## MgZnO2 in Pmc21, no. 26
r2SCAN results
magnetic moment: 0.00 μB per formula unit

## NaCuUSe4 in P21/m, no. 11
r2SCAN results
magnetic moment per formula unit: 0.00 μB

## NaCaP in F-43m, no. 216
r2SCAN0 results
magnetic moment: 0.00 μB per formula unit

## HfV2Au4Si4 in Immm
PBE results
magnetic moment per formula unit: 0.00 μB

## NaAgO2 in Pnma
r2SCAN+rVV10 results
magnetic moment: 0.00 μB per formula unit

## CeRuPN in P4/nmm, no. 129
r2SCAN results
magnetic moment: 0.00 μB per formula unit

## NdO in Fm-3m
PBEsol results
remark: other calculations of this phase find no net moment
total spin moment: 3.63 μB/formula unit

## Pt3Al in I4/mmm, no. 139
r2SCAN results
magnetic moment: 0.00 μB/formula unit

## SrCaCdP2 in Cmc21, no. 36
HSEsol results
net moment: 0.00 μB/formula unit

## calcite-type cobaltous carbonate
r2SCAN results
total spin moment per formula unit: 0.00 μB

## laurionite-type lead hydroxide iodide
r2SCAN results
net magnetic moment: 0.00 μB/formula unit

## Y3B in R-3m, no. 166
r2SCAN results
remark: the magnetic order is undecided
net moment per formula unit: 0.6 μB

## Ca3Cr2Si3O12 in Ia-3d
r2SCAN+U results
remark: in its own antiferromagnetic order
total magnetic moment per formula unit: 0.00 μB

## MnPtAs4 in P2/m
r2SCAN results
net magnetisation per formula unit: 0.00 μ_B

## Ca3AlO in Pm-3m, no. 221
r2SCAN results
remark: the magnetic order is undecided
total spin moment per formula unit: 0.51 μB

## CoRhAl in P3m1, no. 156
PBEsol results
remark: another spin order may be lower
total magnetic moment per formula unit: 1.04 μB

## scheelite-type strontium molybdate(VI) in I41/a, no. 88
r2SCAN+U results
total spin moment per formula unit: 0.00 μB

## Tl23Cu7AuTcBr48 in P-1, no. 2
r2SCAN+U+rVV10 results
remark: the magnetic order is undecided
total magnetic moment: 2.04 μB per formula unit

## Hg2Se in R-3m, no. 166
r2SCAN+rVV10 results
net moment per formula unit: 0.00 μB

## GaNb4S8 in F-43m
BLYP results
magnetic moment: 0.00 μB per formula unit

## LuPt2B in P6222
PBEsol results
magnetic moment: 0.00 μB per formula unit

## Ta5GaB2 in I4/mcm, no. 140
PBE results
magnetic moment: 0.00 μB/formula unit

## IrRh2Co9 in P-62m
revPBE results
remark: another spin order may be lower
net magnetic moment: 17.14 μB/formula unit

## HfTiAl6 in P4/mmm
r2SCAN results
total magnetic moment: 0.00 μB/formula unit

## Mn2Co2Ni3 in Cmmm, no. 65
r2SCAN results
remark: not the ground state
total spin moment: 12.69 μB per formula unit

## CaRe2O6 in Pmc21, no. 26
r2SCAN results
remark: the magnetic order is undecided
net moment: 0.00 μB/formula unit

## Zr9Cr3ReC in P63/mmc, no. 194
PBE results
net magnetic moment: 0.00 μB/formula unit

## MgInGaTe4 in P3m1
HSEsol results
total magnetic moment: 0.00 μB per formula unit

## RbFeS2O8 in P-3m1, no. 164
PBE+U results
total magnetic moment: 0.00 μB/formula unit

## Ra2Pd3 in Immm
r2SCAN+rVV10 results
total spin moment per formula unit: 0.00 μB

## potassium sulfocyanate in Pbcm, no. 57
r2SCAN+rVV10 results
total spin moment per formula unit: 0.00 μB

## Pd3RhCo6 in Amm2, no. 38
PBEsol results
remark: another spin order may be lower
magnetic moment per formula unit: 12.25 μB